| compound | symmetry | theory | remark | result |
|---|---|---|---|---|
| Hf3Nb3Sn2 | R32 | r2SCAN | - | energy above hull 71 meV/atom; cohesive energy 5.82 eV/atom; states at Fermi level 1.26 per eV per atom; unenhanced Sommerfeld coefficient 23.76 mJ/(mol K²); density 10.87 g/cm³; formation energy with spin-orbit coupling -0.214 eV/atom |
| CoThI | P-3m1 | r2SCAN+rVV10 | - | energy above hull 9 meV/atom; cohesive energy 5.00 eV/atom; states at Fermi level 0.24 per eV per atom; unenhanced Sommerfeld coefficient 1.71 mJ/(mol K²); density 8.42 g/cm³; formation energy with spin-orbit coupling -0.734 eV/atom |
| GdNiGe | Pnma | r2SCAN | - | energy above hull 0.0 meV/atom; cohesive energy 4.95 eV/atom; states at Fermi level 0.64 per eV per atom; unenhanced Sommerfeld coefficient 4.50 mJ/(mol K²); density 8.87 g/cm³ |
| Cu3Si | Pm-3n | r2SCAN | - | energy above hull 73 meV/atom; cohesive energy 4.09 eV/atom; states at Fermi level 0.35 per eV per atom; unenhanced Sommerfeld coefficient 3.28 mJ/(mol K²); density 7.70 g/cm³ |
| Ba2CaPt4Bi3 | P-4m2 | r2SCAN+rVV10 | - | energy above hull 109 meV/atom; cohesive energy 4.64 eV/atom; states at Fermi level 0.44 per eV per atom; unenhanced Sommerfeld coefficient 10.3 mJ/(mol K²); density 10.95 g/cm³; formation energy with spin-orbit coupling -0.672 eV/atom |
| Ti2SnN | P63/mmc | PBEsol+DMFT | - | electronic heat capacity coefficient γ 8.744 mJ/(mol K²) |
| amorphous Ta66Nb18Zr11La5 oxide | - | r2SCAN+rVV10 | a learned potential made the glass | vibrational entropy at 300 K 2.43 k_B per atom; zero-point energy 70.9 meV/atom |
| amorphous WAlTa alloy (atomic ratio W:Al:Ta = 75:18:7) | - | r2SCAN | a learned potential made the glass; some cells are partly ordered | states at Fermi level 0.58 per eV per atom; bare Sommerfeld coefficient 1.7 ×10⁻⁴ k_B/K per atom |
| RbAlSi | P4/nmm | r2SCAN | - | energy above hull 0.0 meV/atom; cohesive energy 3.12 eV/atom; states at Fermi level 0.16 per eV per atom; unenhanced Sommerfeld coefficient 1.11 mJ/(mol K²); density 2.87 g/cm³ |
| Mg2Ir3Zn6 | C2/m | r2SCAN | - | energy above hull 73 meV/atom; cohesive energy 3.33 eV/atom; states at Fermi level 0.37 per eV per atom; unenhanced Sommerfeld coefficient 9.6 mJ/(mol K²); density 10.8 g/cm³; formation energy with spin-orbit coupling -0.263 eV/atom |
| La2RhSi | P21/m | r2SCAN | - | energy above hull 35 meV/atom; cohesive energy 5.31 eV/atom; states at Fermi level 0.77 per eV per atom; unenhanced Sommerfeld coefficient 7.28 mJ/(mol K²); density 6.74 g/cm³ |
| TiNb6Au | Amm2 | r2SCAN | - | energy above hull 25 meV/atom; cohesive energy 5.94 eV/atom; states at Fermi level 0.77 per eV per atom; unenhanced Sommerfeld coefficient 14.48 mJ/(mol K²); density 9.41 g/cm³; formation energy with spin-orbit coupling -0.114 eV/atom |